Simulation summary

Formula, Symmetry, Theory, Static dielectric constant
Ag2PbSnS2Se2, "C2, no. 5", DFT-r2SCAN, 24